First-principles data

Q: What does DFT (r2SCAN) give for Ca3IrIn3Sn2 in P-62m?
A: The average interband ε₂ between 800 and 2500 nm is 18.

Q: What does DD-RSH-CAM give for a cadmium-on-magnesium antisite in MgCdSe2 in P-4m2?
A: The (+2/0) thermodynamic transition level above the valence band edge is 0.12 eV and the (+2/0) thermodynamic transition level below the conduction band edge is 3.08 eV.